K3Na3MgCl8 (R-3m)
functional: r²SCAN + spin-orbit coupling
band gap Eg including spin-orbit coupling (r2SCAN): 5.81 eV

SrInGaF6 (P312)
functional: r²SCAN + spin-orbit coupling
band gap Eg including spin-orbit coupling (r2SCAN): 4.05 eV

(C10H10N2I)(PF6) (C2/m)
functional: r²SCAN + spin-orbit coupling
band gap Eg including spin-orbit coupling (r2SCAN): 3.69 eV

SrLaAgS3 (Pnma)
functional: r²SCAN + spin-orbit coupling
band gap Eg including spin-orbit coupling (r2SCAN): 2.21 eV

C7H6HgI2N2 (P21/c)
functional: r²SCAN + spin-orbit coupling
band gap Eg including spin-orbit coupling (r2SCAN): 2.57 eV

hollandite titania
functional: r²SCAN + spin-orbit coupling
band gap Eg including spin-orbit coupling (r2SCAN): 3.04 eV
experimental value: TiO2 (phase not stated): band gap 3.0 eV (298 K)

NaCaNbO4 (Cmcm)
functional: r²SCAN + spin-orbit coupling
band gap Eg including spin-orbit coupling (r2SCAN): 4.73 eV